Fe-B-Co metallic glass (25 at.% B and 16 at.% Co, balance Fe); r²SCAN (remark: a learned potential made the glass); density 7.433 g/cm³; mean coordination 12.135; mean bond length 2.430 Å; formation energy -0.002 eV/atom
Ba2CaZn6 [P6/mmm]; r²SCAN; interband ε2 (3 eV) 4.5; interband ε2 (5 eV) 4.1
Ra4PbF10 [R-3m]; HSE06; calculated least direct gap 6.40 eV; calculated band gap with spin-orbit coupling 5.88 eV; calculated least direct gap with spin-orbit coupling 5.92 eV
TlBaCrCl6 [P-31c]; r2SCAN+U+rVV10; energy above hull 97 meV/atom; density 3.77 g/cm³; formation energy with spin-orbit coupling -1.780 eV/atom
Sr2RhO4 [I41/acd], neutral Rh vacancy, Rh-rich; r²SCAN; formation energy 3.67 eV
Sr2Cu2Sn [Immm]; r²SCAN; field gradient Vzz (Sr) 2.94 ×10²¹ V/m²; field gradient's asymmetry (Sr) 0.48; quadrupole coupling size (Sr) 21.7 MHz; highest NQR line (Sr) 3.55 MHz; field gradient Vzz (Cu) 8.02 ×10²¹ V/m²; field gradient's asymmetry (Cu) 0.04
MnNiCo6B4 [Amm2]; PBEsol+DMFT; largest lasting moment of a d shell in the paramagnet 2.454 μB; largest instantaneous moment of a d shell 2.929 μB
Ca2Cu(PO4)2 [P-1]; r2SCAN+U; magnetisation 0.069 T
MgPtIn4 [I4/mcm]; r²SCAN; width of hyperbolic range 0.00 eV; mean interband ε2 from 800 to 2500 nm 42
VFe2 [I4/mmm]; revTPSS (remark: doubtful); density of states within about 0.2 eV of the Fermi level 0.573 states/eV per atom; mean Fermi velocity 3.956 10⁵ m/s; spin polarisation near the Fermi level 3.43 %; largest spin moment on one atom 2.067 μB
MgZn3Be4Te8 [P-4], (103) facet; r²SCAN; surface energy 0.50 J/m2
Tl2HoInI6 [R3]; HSE06 (remark: 4f levels left out); calculated band gap 3.13 eV